| Crystal | Space group | System | Method | Result |
|---|---|---|---|---|
| rhombohedral Sb2Te3 | R-3m | Sb 3d core-level photoemission, reference: antimony, in space group 166 | DFT-r2SCAN | BE relative to the VBM 528.78 eV; chemical shift of the core level 0.58 eV; initial-state component of the XPS chemical shift 0.33 eV; screening contribution to ΔE_B 0.24 eV |
| CdP2 | Pna21 | P 2p3/2 core-level photoemission | DFT-HSE06 | BE relative to the VBM 128.49 eV |
| Sr2Ge3O8 | C2/m | Ge 3d5/2 core level | DFT-HSE06 | BE relative to the VBM 28.21 eV |
| 8H-ZnS | P63mc | Zn 2p3/2 core-level photoemission | DFT-HSE06 | BE relative to the VBM 1017.89 eV |
| sanbornite (BaSi2O5) | - | Si 2p core-level photoemission, reference: silicon, in space group 227 | DFT-r2SCAN | BE relative to the VBM 99.77 eV; chemical shift of the core level 0.98 eV; initial-state component of the XPS chemical shift -1.50 eV; screening contribution to ΔE_B 2.48 eV |
| In7GeIrO8 | F-43m | In 3d5/2 core level | DFT-HSE06 | BE relative to the VBM 440.58 eV |
| palmierite-type Sr3V2O8 | - | Sr 3d core-level photoemission, reference: strontium, in space group 225 | DFT-r2SCAN | BE relative to the VBM 131.22 eV; chemical shift of the core level -2.98 eV; initial-state component of the XPS chemical shift -4.84 eV; screening contribution to ΔE_B 1.85 eV |
| ordered W0.875Mo0.125Se2 | P-6m2 | W 4f7/2 core-level photoemission | DFT-HSE06 | BE relative to the VBM 31.59 eV |
| Sr2ScAlS5 | Cmc21 | Sc 2p3/2 core-level photoemission | DFT-HSE06 | BE relative to the VBM 398.95 eV |
| chalcopyrite ZnGeAs2 | - | As 3d core-level photoemission, reference: arsenic, in space group 166 | DFT-r2SCAN | BE relative to the VBM 40.73 eV; chemical shift of the core level -0.97 eV; initial-state component of the XPS chemical shift -1.20 eV; screening contribution to ΔE_B 0.23 eV |
| Mg2VO3 | P-3m1 | Mg 2p3/2 core-level photoemission | r2SCAN+U | BE relative to the VBM 51.99 eV |
| mullite-type Bi2Fe4O9 | - | Bi 4f7/2 core-level photoemission | r2SCAN+U | BE relative to the VBM 157.18 eV |